Within DFT (r2SCAN), Sr$_2$RuO$_5$ in Pnma is found to have an elongation of the crystal's equilibrium form of 1.34, a flatness of the equilibrium crystal shape of 1.01, a percentage area of the main crystallographic form in the equilibrium habit of 44 %, a weighted surface energy of the Wulff shape of 0.64 J m-2, a formation energy of a 5 nm nanoparticle of -2.091 eV/atom and a sphericity of the Wulff shape of 0.90. TaFeB in P-62m was studied in DFT (r2SCAN), where its elongation of the crystal's equilibrium form equals 1, its flatness of the equilibrium crystal shape equals 1, its percentage area of the main crystallographic form in the equilibrium habit equals 42 %, its weighted surface energy of the Wulff shape equals 3.406 J m-2, its formation energy of a 5 nm nanoparticle equals -0.276 eV/atom and its sphericity of the Wulff shape equals 0.97. Within r2SCAN+rVV10, stannite-type Cu$_2$ZnGeTe$_4$ is found to have an elongation of the crystal's equilibrium form of 1, a flatness of the equilibrium crystal shape of 1.02, a percentage area of the main crystallographic form in the equilibrium habit of 30 %, a weighted surface energy of the Wulff shape of 0.53 J m-2, a formation energy of a 5 nm nanoparticle of -0.094 eV/atom and a sphericity of the Wulff shape of 0.96. Within DFT (r2SCAN), MnRu$_6$Si$_5$ in Cmmm is found to have an elongation of the crystal's equilibrium form of 1, a flatness of the equilibrium crystal shape of 1.04, a weighted surface energy of the Wulff shape of 1.93 J m-2, a formation energy of a 5 nm nanoparticle of -0.436 eV/atom and a sphericity of the Wulff shape of 0.93.